compound & symmetry & system & functional & γ_surf [J/m^2] \\
\hline
TaNb2B2 & P4/mbm & (100) surface & r²SCAN & 3.43 \\